Calculated properties

crystal; space group; experiment; theory; result
microcline (AlKSi₃O₈); -; thermal conductivity = 2.47 W/(m K) (microcline, 298 K); Boltzmann equation in the hybrid HSE06; "κC/(κP + κC) at room temperature (phonon BTE, HSE06) 22.82 %; max-to-min anisotropy ratio of the phonon thermal conductivity at room temperature from HSE06 BTE calculations 1.52; HSE06 lattice thermal conductivity along the least conductive direction at room temperature 1.81 W/m·K; avg. phonon linewidth/frequency (300 K, BTE, HSE06) 3.02 %; average lattice thermal conductivity at room temperature from the Boltzmann transport equation (HSE06) 2.36 W/m·K"
zinc-blende GeSi; F-43m; -; Boltzmann equation in the hybrid HSE06; "κC/(κP + κC) at room temperature (phonon BTE, HSE06) 0.23 %; max-to-min anisotropy ratio of the phonon thermal conductivity at room temperature from HSE06 BTE calculations 1.00; lattice thermal conductivity along the least conductive direction at room temperature (BTE, HSE06) 136.17 W/m·K; avg. phonon linewidth/frequency (300 K, BTE, HSE06) 0.15 %; directionally averaged HSE06 κL at room temperature 136.2 W/m·K"
SnZnO₂; C2/m; -; Boltzmann equation in the hybrid HSE06; "κC/(κP + κC) at room temperature (phonon BTE, HSE06) 13.28 %; avg. phonon linewidth/frequency (300 K, BTE, HSE06) 3.84 %; directionally averaged HSE06 κL at room temperature 2.27 W/m·K"
β-tantalum oxynitride; P2₁/c; -; Boltzmann equation in the hybrid HSE06; "κC/(κP + κC) at room temperature (phonon BTE, HSE06) 1.18 %; max-to-min anisotropy ratio of the phonon thermal conductivity at room temperature from HSE06 BTE calculations 1.10; lattice thermal conductivity along the least conductive direction at room temperature (BTE, HSE06) 24.09 W/m·K; avg. phonon linewidth/frequency (300 K, BTE, HSE06) 0.84 %; average lattice thermal conductivity at room temperature from the Boltzmann transport equation (HSE06) 25.51 W/m·K; κl,avg (HSE06, T = 300 K, grain size 20 nm) 7.88 W/m·K"